Calculated properties

DFT-r2SCAN run on VTl2Cl3F3 [Fmm2] (remark: another spin order may be lower) finished: total spin moment per formula unit = 1.00 μB
rVV10 run on V2PtSe6 [C2/m] (remark: other calculations of this phase find no net moment) finished: net magnetic moment = 2.19 μB/formula unit
DFT-PBE run on Ta4ZrC5 [R-3m] finished: total moment μ_tot = 0.00 μB per formula unit
DFT-r2SCAN run on SnHgTl2Se4 [I-42m] finished: net moment = 0.00 μB/formula unit
DFT-r2SCAN run on ZnCaAsP [C2/m] finished: total magnetic moment = 0.00 μB/formula unit
AM05 run on Al2Fe3Si4 [Cmcm] finished: total magnetic moment = 0.00 μB/formula unit
r2SCAN+rVV10 run on Sc4ZnSb5 [I4/m] finished: net moment per formula unit = 0.00 μB
DFT (LDA) run on Ni6IrFe [P4/mmm] (remark: another spin order may be lower) finished: magnetic moment per formula unit = 6.22 μB
DFT-r2SCAN run on hexagonal W2N3 finished: magnetic moment per formula unit = 0.00 μB
r2SCAN+U run on Ca33Mn4SnO38 [R3] (remark: the magnetic order is undecided) finished: net magnetic moment = 0.00 μB per formula unit
DFT-r2SCAN run on GaCu7 [Fm-3m] finished: total magnetic moment = 0.00 μB per formula unit
DFT-r2SCAN run on TaLiS2 [P21/m] finished: magnetic moment = 0.00 μB per formula unit